FePtO4 in I41md by r2SCAN+U → imaginary part of the interband dielectric function at 3 eV 5.6, imaginary part of the interband dielectric function at 5 eV 6.3
Ag<sub>3</sub>Ba<sub>2</sub>In in No. 8 by r²SCAN → imaginary part of the interband dielectric function at 3 eV 6.5, imaginary part of the interband dielectric function at 5 eV 4.5
Ag<sub>2</sub>Mg<sub>3</sub>Y<sub>2</sub> in No. 12 by r²SCAN → imaginary part of the interband dielectric function at 3 eV 7.0, imaginary part of the interband dielectric function at 5 eV 5.2
AlAu<sub>6</sub>CuSr<sub>2</sub> in No. 12 by r²SCAN → imaginary part of the interband dielectric function at 3 eV 6.8, imaginary part of the interband dielectric function at 5 eV 4.2
Ba2PtAu in Fm-3m by r²SCAN → imaginary part of the interband dielectric function at 0.5 eV 0.08, imaginary part of the interband dielectric function at 0.75 eV 0.26, imaginary part of the interband dielectric function at 1 eV 2.9, imaginary part of the interband dielectric function at 1.25 eV 3.5, imaginary part of the interband dielectric function at 1.5 eV 3.8, imaginary part of the interband dielectric function at 2 eV 6.9
α-NbPt<sub>3</sub> by r²SCAN → imaginary part of the interband dielectric function at 3 eV 33, imaginary part of the interband dielectric function at 5 eV 10
AlCa<sub>3</sub>Mg in No. 221 by r²SCAN → imaginary part of the interband dielectric function at 0.5 eV 69, imaginary part of the interband dielectric function at 0.75 eV 46, imaginary part of the interband dielectric function at 1 eV 27, imaginary part of the interband dielectric function at 1.25 eV 17, imaginary part of the interband dielectric function at 1.5 eV 15, imaginary part of the interband dielectric function at 2 eV 7.2
MgNiPdSn in F-43m by r²SCAN → imaginary part of the interband dielectric function at 3 eV 13, imaginary part of the interband dielectric function at 5 eV 9.2
Au<sub>3</sub>Cu<sub>4</sub>Pt in No. 139 by r²SCAN → imaginary part of the interband dielectric function at 3 eV 8.7, imaginary part of the interband dielectric function at 5 eV 5.3
Ni2Cu3Ga8 in Cmmm by r²SCAN → imaginary part of the interband dielectric function at 3 eV 15, imaginary part of the interband dielectric function at 5 eV 7.8
Al<sub>9</sub>Mg<sub>2</sub>Y in No. 166 by r²SCAN → imaginary part of the interband dielectric function at 0.5 eV 142, imaginary part of the interband dielectric function at 0.75 eV 116, imaginary part of the interband dielectric function at 1 eV 74, imaginary part of the interband dielectric function at 1.25 eV 49, imaginary part of the interband dielectric function at 1.5 eV 37, imaginary part of the interband dielectric function at 2 eV 31
ordered TiNiIrGa<sub>0.5</sub>Al<sub>0.5</sub> in No. 115 by r²SCAN → imaginary part of the interband dielectric function at 3 eV 18, imaginary part of the interband dielectric function at 5 eV 9.8
As<sub>2</sub>Ni<sub>2</sub>Sr in No. 139 by r²SCAN → imaginary part of the interband dielectric function at 3 eV 5.1, imaginary part of the interband dielectric function at 5 eV 7.1
RhRuY<sub>4</sub> in No. 15 by r²SCAN → imaginary part of the interband dielectric function at 0.5 eV 69, imaginary part of the interband dielectric function at 0.75 eV 39, imaginary part of the interband dielectric function at 1 eV 32, imaginary part of the interband dielectric function at 1.25 eV 26, imaginary part of the interband dielectric function at 1.5 eV 21, imaginary part of the interband dielectric function at 2 eV 17
TiRhPt in P63/mmc by r²SCAN → imaginary part of the interband dielectric function at 3 eV 28, imaginary part of the interband dielectric function at 5 eV 9.3
Ni<sub>3</sub>Si<sub>5</sub>Tb<sub>2</sub> in No. 72 by r²SCAN → imaginary part of the interband dielectric function at 0.5 eV 63, imaginary part of the interband dielectric function at 0.75 eV 43, imaginary part of the interband dielectric function at 1 eV 38, imaginary part of the interband dielectric function at 1.25 eV 28, imaginary part of the interband dielectric function at 1.5 eV 21, imaginary part of the interband dielectric function at 2 eV 18
AgCaSi<sub>3</sub>Sr in No. 69 by r²SCAN → imaginary part of the interband dielectric function at 0.5 eV 6.1, imaginary part of the interband dielectric function at 0.75 eV 13, imaginary part of the interband dielectric function at 1 eV 21, imaginary part of the interband dielectric function at 1.25 eV 13, imaginary part of the interband dielectric function at 1.5 eV 9.0, imaginary part of the interband dielectric function at 2 eV 12
RuSc<sub>2</sub> in No. 139 by r²SCAN → imaginary part of the interband dielectric function at 0.5 eV 96, imaginary part of the interband dielectric function at 0.75 eV 41, imaginary part of the interband dielectric function at 1 eV 34, imaginary part of the interband dielectric function at 1.25 eV 31, imaginary part of the interband dielectric function at 1.5 eV 27, imaginary part of the interband dielectric function at 2 eV 14
C<sub>2</sub>Ca<sub>2</sub>Rh in No. 164 by r²SCAN → imaginary part of the interband dielectric function at 0.5 eV 6.2, imaginary part of the interband dielectric function at 0.75 eV 7.2, imaginary part of the interband dielectric function at 1 eV 12, imaginary part of the interband dielectric function at 1.25 eV 7.6, imaginary part of the interband dielectric function at 1.5 eV 5.3, imaginary part of the interband dielectric function at 2 eV 9.8
orthorhombic Zr6AuN4 in Cmcm, no. 63 by r²SCAN → imaginary part of the interband dielectric function at 3 eV 9.6, imaginary part of the interband dielectric function at 5 eV 6.5
Sb<sub>2</sub>SeY<sub>3</sub> in No. 164 by r2SCAN+rVV10 → imaginary part of the interband dielectric function at 3 eV 9.6, imaginary part of the interband dielectric function at 5 eV 8.9
InSn<sub>2</sub>Y in No. 123 by r²SCAN → imaginary part of the interband dielectric function at 3 eV 12, imaginary part of the interband dielectric function at 5 eV 6.3
LaZn2Al3 in C2/m by r²SCAN → imaginary part of the interband dielectric function at 3 eV 18, imaginary part of the interband dielectric function at 5 eV 5.6
AgCl<sub>8</sub>Pb<sub>2</sub>Sr in No. 10 by r2SCAN+rVV10 → imaginary part of the interband dielectric function at 3 eV 0.91, imaginary part of the interband dielectric function at 5 eV 2.1
Ca<sub>8</sub>InPt<sub>2</sub> in No. 12 by r²SCAN → imaginary part of the interband dielectric function at 0.5 eV 52, imaginary part of the interband dielectric function at 0.75 eV 39, imaginary part of the interband dielectric function at 1 eV 32, imaginary part of the interband dielectric function at 1.25 eV 25, imaginary part of the interband dielectric function at 1.5 eV 20, imaginary part of the interband dielectric function at 2 eV 10
Rh<sub>3</sub>Ti<sub>4</sub> in No. 148 by r²SCAN → imaginary part of the interband dielectric function at 0.5 eV 106, imaginary part of the interband dielectric function at 0.75 eV 81, imaginary part of the interband dielectric function at 1 eV 54, imaginary part of the interband dielectric function at 1.25 eV 45, imaginary part of the interband dielectric function at 1.5 eV 36, imaginary part of the interband dielectric function at 2 eV 18
Na6TlSb4 in C2/c by r2SCAN+rVV10 → imaginary part of the interband dielectric function at 0.5 eV 25, imaginary part of the interband dielectric function at 0.75 eV 18, imaginary part of the interband dielectric function at 1 eV 14, imaginary part of the interband dielectric function at 1.25 eV 13, imaginary part of the interband dielectric function at 1.5 eV 16, imaginary part of the interband dielectric function at 2 eV 12
Nb5Ge2Sb in I4/mcm by r²SCAN → imaginary part of the interband dielectric function at 0.5 eV 93, imaginary part of the interband dielectric function at 0.75 eV 40, imaginary part of the interband dielectric function at 1 eV 30, imaginary part of the interband dielectric function at 1.25 eV 26, imaginary part of the interband dielectric function at 1.5 eV 21, imaginary part of the interband dielectric function at 2 eV 18
Ni<sub>2</sub>SrZn<sub>2</sub> in No. 139 by r²SCAN → imaginary part of the interband dielectric function at 3 eV 11, imaginary part of the interband dielectric function at 5 eV 2.1
Ge<sub>2</sub>RhY<sub>2</sub> in No. 12 by r²SCAN → imaginary part of the interband dielectric function at 3 eV 12, imaginary part of the interband dielectric function at 5 eV 9.1
Ag<sub>3</sub>F<sub>8</sub>Zr in No. 221 by r²SCAN → imaginary part of the interband dielectric function at 3 eV 1.1, imaginary part of the interband dielectric function at 5 eV 0.69
In<sub>3</sub>Sr<sub>2</sub>Zn<sub>2</sub> in No. 63 by r²SCAN → imaginary part of the interband dielectric function at 3 eV 9.5, imaginary part of the interband dielectric function at 5 eV 4.2